Crystal, Space group, Functional, Result
C8H20Cl3NPd, #71, r2SCAN+rVV10, energy above hull (E_hull) 73 meV atom⁻¹; atomization energy per atom 3.96 eV per atom; density 1.69 g cm⁻³
MnGe(SO4)3, #161, r2SCAN+U, energy above hull (E_hull) 0.0 meV atom⁻¹; density 3.16 g cm⁻³